DFT results

CuMgSe2O6 (C2/m, no. 12) by r²SCAN+U -> unit cell volume (Z = 2) 271.4 Å³
VLiSi2O6 clinopyroxene (C2/c, no. 15) by DFT (PBE) -> unit cell volume 426.0 Å³, number of atoms in the cell 40